Pd3Pt3Zr2 [Pmmm] was studied in LAK, where its mean atomic volume equals 16.9 Å³/atom.

Within r2SCAN+rVV10, MnCeRbTe3 [Cmcm] is found to have an electron effective mass m* of 29.00 m₀.

Within GGA-PBEsol, MgCdPb4S2Se4 [Cm] is found to have a mean atomic volume of 26.6 Å³/atom.

Within r2SCAN+rVV10 shifted to the HSE06 gap, CaKPS4 [P21/m] is found to have a refractive index (589 nm, 35° from c) of 2.11, a refractive index at 589 nm for light polarized along b of 2.14 and a 589 nm refractive index along an indicatrix axis inclined at 17° to a of 2.17.

Within PBE0, the germanium–molybdenum complex (GeIn–MoIn) in c-In2O3 is found to have a (4+/3+) CTL above the VBM of 1.77 eV.

Within BEEF-vdW, the Sn5In(010) surface [Cmmm] (7.2 Å film) (remark: doubtful) is found to have a surface energy γ of 0.47 J m⁻².

Within HSE06 + spin-orbit coupling, the Si/Si0.21875Ge0.71875Sn0.0625 heterojunction (substrate: Ge0.99Sn0.01(001)) is found to have a conduction-band offset (Si0.21875Ge0.71875Sn0.0625 minus Si) of 0.821 eV, a valence-band offset (Si minus Si0.21875Ge0.71875Sn0.0625) of -0.409 eV, a calculated bandgap of Si of 0.442 eV and a calculated bandgap of Si0.21875Ge0.71875Sn0.0625 of 0.854 eV.

Within r²SCAN, the (110) surface of PdAl4Si [I41/amd] (6.3 Å film) is found to have a density of electronic states g(E) within roughly 0.2 eV on either side of the Fermi level of 0.328 states/eV per atom.

Within PET-OMat-S (machine-learned potential), Mo4CrNb [P2/m] is found to have a Hill-averaged shear modulus GH of 94.32 GPa, a polycrystalline Young's modulus (Hill) of 248.9 GPa, a Poisson's ratio (Hill) of 0.319, an isotropic aggregate VP of 6.138 km/s, a shear sound speed (polycrystalline) of 3.162 km/s and a Debye temperature from elastic wave velocities of 422.7 K.

GaCdAgTe2Se [Cc] (-3% biaxial strain in the (100) plane) was studied in GGA-PBEsol (remark: doubtful: the gap is so narrow that the bands may be crossed or inverted), where its calculated band gap equals 0.13 eV.

Within r²SCAN, ZnRhNiNb [I-4m2] is found to have an E_form of -0.40 eV per atom.

the Al2O3/WSe2 monolayer interface was studied in r2SCAN with hybrid band edges (remark: a learned potential made the glass; this method failed its lab check), where its valence-band offset ΔEv (barrier for holes) equals 4.154 eV.

CaGa2Al [Pnma] was studied in r²SCAN, where its dip position in the reflection spectrum equals 720 nm and its reflectance at the dip minimum equals 50 %.

the orthorhombic Na2S5 (110)/orthorhombic MgGeN2 (010) interface was studied in r2SCAN+rVV10 with HSE06 band edges, where its valence-band offset (Na2S5 minus MgGeN2) equals 0.60 eV and its conduction-band offset (Na2S5 minus MgGeN2) equals -0.79 eV.

CrMn2Li3O6 [C2/m] was studied in r2SCAN+U shifted to the HSE06 gap, where its refractive index (589 nm, 20° from c) equals 1.98, its refractive index at 589 nm for light polarized along b equals 2.11 and its 589 nm refractive index along an indicatrix axis inclined at 35° to a equals 2.33.

Within r²SCAN, AuNi2Ca6 [Immm] is found to have an imaginary part of the interband dielectric function at 3 eV of 5.0 and an imaginary part of the interband dielectric function at 5 eV of 3.2.